DFT results

We ran r2SCAN+U on MnCs₂F₄ [I4/mmm, no. 139] (300 K) and found that its cubic anharmonic force as a percentage of the harmonic force at classical thermal displacements is 29, its percent of heat-carrying phonon scattering due to four-phonon processes is 11 and its coherences' conductivity κ_C as a percentage of total lattice thermal conductivity is 11.

We ran r²SCAN on PtGaO4 [I41md] (at 300 K) and found that its cubic anharmonic force as a percentage of the harmonic force at classical thermal displacements is 12, its percent of heat-carrying phonon scattering due to four-phonon processes is 4 and its coherences' conductivity κ_C as a percentage of total lattice thermal conductivity is 1.

When Y₂BaGeN₄ [Cmcm, no. 63] (300 K) is calculated with r²SCAN, the cubic anharmonic force as a percentage of the harmonic force at classical thermal displacements is 15, the percent of heat-carrying phonon scattering due to four-phonon processes is 6 and the coherences' conductivity κ_C as a percentage of total lattice thermal conductivity is 4.

We ran r²SCAN on Cs₂ZrI₆O₁₈ [R-3, no. 148] (300 K) and found that its cubic anharmonic force as a percentage of the harmonic force at classical thermal displacements is 16, its percent of heat-carrying phonon scattering due to four-phonon processes is 18 and its coherences' conductivity κ_C as a percentage of total lattice thermal conductivity is 32.

We ran r2SCAN+U on MnLaO₄ [P2₁/c, no. 14] (600 K) and found that its cubic anharmonic force as a percentage of the harmonic force at classical thermal displacements is 23, its percent of heat-carrying phonon scattering due to four-phonon processes is 19 and its coherences' conductivity κ_C as a percentage of total lattice thermal conductivity is 40.

When MoBr₃ [P6₃/mcm, no. 193] (600 K) is calculated with r2SCAN+U+rVV10, the cubic anharmonic force as a percentage of the harmonic force at classical thermal displacements is 29, the percent of heat-carrying phonon scattering due to four-phonon processes is 37 and the coherences' conductivity κ_C as a percentage of total lattice thermal conductivity is 4.

When AgSrBaSb [F-43m, no. 216] (300 K) is calculated with r2SCAN+rVV10, the cubic anharmonic force as a percentage of the harmonic force at classical thermal displacements is 24, the percent of heat-carrying phonon scattering due to four-phonon processes is 14 and the coherences' conductivity κ_C as a percentage of total lattice thermal conductivity is 10.

We ran r2SCAN+rVV10 on MnGeS₃ [P2₁/c, no. 14] (300 K) and found that its cubic anharmonic force as a percentage of the harmonic force at classical thermal displacements is 18, its percent of heat-carrying phonon scattering due to four-phonon processes is 13 and its coherences' conductivity κ_C as a percentage of total lattice thermal conductivity is 8.

We ran r²SCAN on Cr₈GaZn₃S₁₆ [R3m, no. 160] (600 K) and found that its cubic anharmonic force as a percentage of the harmonic force at classical thermal displacements is 24, its percent of heat-carrying phonon scattering due to four-phonon processes is 8 and its coherences' conductivity κ_C as a percentage of total lattice thermal conductivity is 6.

We ran r²SCAN on perovskite PdRbF₃ (300 K) and found that its cubic anharmonic force as a percentage of the harmonic force at classical thermal displacements is 26, its percent of heat-carrying phonon scattering due to four-phonon processes is 25 and its coherences' conductivity κ_C as a percentage of total lattice thermal conductivity is 15.

We ran r²SCAN on hexagonal diamond Si [P63/mmc] (at 600 K) and found that its cubic anharmonic force as a percentage of the harmonic force at classical thermal displacements is 19, its percent of heat-carrying phonon scattering due to four-phonon processes is 14 and its coherences' conductivity κ_C as a percentage of total lattice thermal conductivity is 0.00.

We ran r²SCAN on ZnNa₆S₄ [P6₃mc, no. 186] (300 K) and found that its cubic anharmonic force as a percentage of the harmonic force at classical thermal displacements is 27, its percent of heat-carrying phonon scattering due to four-phonon processes is 11 and its coherences' conductivity κ_C as a percentage of total lattice thermal conductivity is 24.

We ran r²SCAN on PdCdF₆ [R-3, no. 148] (300 K) and found that its cubic anharmonic force as a percentage of the harmonic force at classical thermal displacements is 18, its percent of heat-carrying phonon scattering due to four-phonon processes is 18 and its coherences' conductivity κ_C as a percentage of total lattice thermal conductivity is 9.

We ran r²SCAN on WHfMgO₆ [P4₂nm, no. 102] (300 K) and found that its cubic anharmonic force as a percentage of the harmonic force at classical thermal displacements is 14, its percent of heat-carrying phonon scattering due to four-phonon processes is 9 and its coherences' conductivity κ_C as a percentage of total lattice thermal conductivity is 8.

We ran r²SCAN on L12-ordered Pt₃Co (300 K) and found that its cubic anharmonic force as a percentage of the harmonic force at classical thermal displacements is 16, its percent of heat-carrying phonon scattering due to four-phonon processes is 7 and its coherences' conductivity κ_C as a percentage of total lattice thermal conductivity is 2.

When VMgSrF₆ [P-31c, no. 163] (300 K) is calculated with r2SCAN+U, the cubic anharmonic force as a percentage of the harmonic force at classical thermal displacements is 21, the percent of heat-carrying phonon scattering due to four-phonon processes is 9 and the coherences' conductivity κ_C as a percentage of total lattice thermal conductivity is 10.

We ran r²SCAN on SnCaS₃ [R-3, no. 148] (600 K) and found that its cubic anharmonic force as a percentage of the harmonic force at classical thermal displacements is 26, its percent of heat-carrying phonon scattering due to four-phonon processes is 8 and its coherences' conductivity κ_C as a percentage of total lattice thermal conductivity is 16.

When CsNdS2 [P63/mmc] (at 300 K) is calculated with r2SCAN+rVV10, the cubic anharmonic force as a percentage of the harmonic force at classical thermal displacements is 20, the percent of heat-carrying phonon scattering due to four-phonon processes is 9 and the coherences' conductivity κ_C as a percentage of total lattice thermal conductivity is 2.

We ran r2SCAN+rVV10 on MoW₃Te₆Se₂ [P-6m2, no. 187] (600 K) and found that its cubic anharmonic force as a percentage of the harmonic force at classical thermal displacements is 19, its percent of heat-carrying phonon scattering due to four-phonon processes is 5 and its coherences' conductivity κ_C as a percentage of total lattice thermal conductivity is 0.00.

When Ca₂SiO₄ [P2₁/c, no. 14] (300 K) is calculated with r²SCAN, the cubic anharmonic force as a percentage of the harmonic force at classical thermal displacements is 15, the percent of heat-carrying phonon scattering due to four-phonon processes is 6 and the coherences' conductivity κ_C as a percentage of total lattice thermal conductivity is 13.

When SnPtF₆ [C2/m, no. 12] (300 K) is calculated with r2SCAN+rVV10, the cubic anharmonic force as a percentage of the harmonic force at classical thermal displacements is 19, the percent of heat-carrying phonon scattering due to four-phonon processes is 23 and the coherences' conductivity κ_C as a percentage of total lattice thermal conductivity is 10.

We ran r²SCAN on TmBi2O4I [P4/mmm] (at 300 K) and found that its cubic anharmonic force as a percentage of the harmonic force at classical thermal displacements is 15, its percent of heat-carrying phonon scattering due to four-phonon processes is 10 and its coherences' conductivity κ_C as a percentage of total lattice thermal conductivity is 4.

When ZnCdSr₂O₂S₂ [P3m1, no. 156] (300 K) is calculated with r²SCAN, the cubic anharmonic force as a percentage of the harmonic force at classical thermal displacements is 22, the percent of heat-carrying phonon scattering due to four-phonon processes is 9 and the coherences' conductivity κ_C as a percentage of total lattice thermal conductivity is 2.

When WMg₃O₆ [R-3, no. 148] (300 K) is calculated with r²SCAN, the cubic anharmonic force as a percentage of the harmonic force at classical thermal displacements is 15, the percent of heat-carrying phonon scattering due to four-phonon processes is 8 and the coherences' conductivity κ_C as a percentage of total lattice thermal conductivity is 22.